At the r2SCAN + SOC level, mobile electrons in rock-salt rubidium chloride (Fm-3m, cubic) shows a Seebeck coefficient at 300 K and a carrier concentration of 1e+18 cm⁻³ of -385 uV/K, a Seebeck coefficient at 300 K and a carrier concentration of 1e+19 cm⁻³ of -196 uV/K and a Seebeck coefficient at 300 K and a carrier concentration of 1e+20 cm⁻³ of -60 uV/K.
According to HSE06 + SOC, mobile electrons in rhombohedral silver antimony telluride has a Seebeck coefficient at 300 K and a carrier concentration of 1e+18 cm⁻³ of 25 uV/K, a Seebeck coefficient at 300 K and a carrier concentration of 1e+19 cm⁻³ of 23 uV/K, a Seebeck coefficient at 300 K and a carrier concentration of 1e+20 cm⁻³ of 7 uV/K and a Seebeck coefficient at 300 K and a carrier concentration of 1e+21 cm⁻³ of -28 uV/K.
At the r2SCAN + SOC level, p-type conduction in scheelite lutetium orthovanadate shows a Seebeck coefficient at 300 K and a carrier concentration of 1e+18 cm⁻³ of 726 uV/K, a Seebeck coefficient at 300 K and a carrier concentration of 1e+19 cm⁻³ of 527 uV/K, a Seebeck coefficient at 300 K and a carrier concentration of 1e+20 cm⁻³ of 332 uV/K and a Seebeck coefficient at 300 K and a carrier concentration of 1e+21 cm⁻³ of 156 uV/K.
At the HSE06 + SOC level, mobile electrons in RbSbO2 (C2/c, monoclinic) shows a Seebeck coefficient at 300 K and a carrier concentration of 1e+18 cm⁻³ of -497 uV/K, a Seebeck coefficient at 300 K and a carrier concentration of 1e+19 cm⁻³ of -301 uV/K, a Seebeck coefficient at 300 K and a carrier concentration of 1e+20 cm⁻³ of -122 uV/K and a Seebeck coefficient at 300 K and a carrier concentration of 1e+21 cm⁻³ of -30 uV/K.
At the r2SCAN + SOC level, p-type conduction in AgCuHgSnTe4 (I-4, tetragonal) (remark: The undoped crystal's own electrons and holes change the coefficient by 10 μV/K or more up to 10²⁰ per cm³ at 300 K, up to 10²⁰ at 600 K and up to 10²⁰ at 900 K, and the second set's often at heavier doping and lower temperature too. Those values, of which some even have their sign reversed, hang on the overlap, and on giving electrons and holes the same relaxation time. r2SCAN can close a real gap. HSE06 gives these bands a gap of 0.11 eV) shows a Seebeck coefficient at 300 K and a carrier concentration of 1e+18 cm⁻³ of -11 uV/K, a Seebeck coefficient at 300 K and a carrier concentration of 1e+19 cm⁻³ of -6 uV/K, a Seebeck coefficient at 300 K and a carrier concentration of 1e+20 cm⁻³ of 29 uV/K and a Seebeck coefficient at 300 K and a carrier concentration of 1e+21 cm⁻³ of 34 uV/K.
At the r2SCAN + SOC level, mobile electrons in NZP-type SrTi4(PO4)6 (remark: The electrons are so heavy that they may hop rather than move in bands, which the calculation assumes) shows a Seebeck coefficient at 300 K and a carrier concentration of 1e+18 cm⁻³ of -805 uV/K, a Seebeck coefficient at 300 K and a carrier concentration of 1e+19 cm⁻³ of -606 uV/K, a Seebeck coefficient at 300 K and a carrier concentration of 1e+20 cm⁻³ of -408 uV/K and a Seebeck coefficient at 300 K and a carrier concentration of 1e+21 cm⁻³ of -208 uV/K.
At the HSE06 hybrid DFT level, mobile electrons in hexagonal holmium(III) hydroxide shows a Seebeck coefficient at 300 K and a carrier concentration of 1e+18 cm⁻³ of -418 uV/K, a Seebeck coefficient at 300 K and a carrier concentration of 1e+19 cm⁻³ of -227 uV/K and a Seebeck coefficient at 300 K and a carrier concentration of 1e+20 cm⁻³ of -76 uV/K.
According to HSE06 + SOC, holes in La2W3O12 (C2/c) (remark: The holes are so heavy that they may hop rather than move in bands, which the calculation assumes) has a Seebeck coefficient at 300 K and a carrier concentration of 1e+18 cm⁻³ of 720 uV/K, a Seebeck coefficient at 300 K and a carrier concentration of 1e+19 cm⁻³ of 522 uV/K, a Seebeck coefficient at 300 K and a carrier concentration of 1e+20 cm⁻³ of 324 uV/K and a Seebeck coefficient at 300 K and a carrier concentration of 1e+21 cm⁻³ of 133 uV/K.
According to HSE06 + SOC, electrons in LaV3O9 (P21/m) has a Seebeck coefficient at 300 K and a carrier concentration of 1e+18 cm⁻³ of -712 uV/K, a Seebeck coefficient at 300 K and a carrier concentration of 1e+19 cm⁻³ of -514 uV/K, a Seebeck coefficient at 300 K and a carrier concentration of 1e+20 cm⁻³ of -318 uV/K and a Seebeck coefficient at 300 K and a carrier concentration of 1e+21 cm⁻³ of -134 uV/K.
According to r2SCAN + SOC, electrons in Ba3YRhO6 (R-3c) has a Seebeck coefficient at 300 K and a carrier concentration of 1e+18 cm⁻³ of -719 uV/K, a Seebeck coefficient at 300 K and a carrier concentration of 1e+19 cm⁻³ of -521 uV/K, a Seebeck coefficient at 300 K and a carrier concentration of 1e+20 cm⁻³ of -323 uV/K and a Seebeck coefficient at 300 K and a carrier concentration of 1e+21 cm⁻³ of -130 uV/K.
At the HSE06 + SOC level, p-type conduction in alpha-calcium zinc phosphate (remark: The holes are so heavy that they may hop rather than move in bands, which the calculation assumes) shows a Seebeck coefficient at 300 K and a carrier concentration of 1e+18 cm⁻³ of 719 uV/K, a Seebeck coefficient at 300 K and a carrier concentration of 1e+19 cm⁻³ of 521 uV/K, a Seebeck coefficient at 300 K and a carrier concentration of 1e+20 cm⁻³ of 323 uV/K and a Seebeck coefficient at 300 K and a carrier concentration of 1e+21 cm⁻³ of 124 uV/K.
According to HSE06 + SOC, holes in HgCd2S3 (Cmc21) has a Seebeck coefficient at 300 K and a carrier concentration of 1e+18 cm⁻³ of 559 uV/K, a Seebeck coefficient at 300 K and a carrier concentration of 1e+19 cm⁻³ of 362 uV/K, a Seebeck coefficient at 300 K and a carrier concentration of 1e+20 cm⁻³ of 181 uV/K and a Seebeck coefficient at 300 K and a carrier concentration of 1e+21 cm⁻³ of 59 uV/K.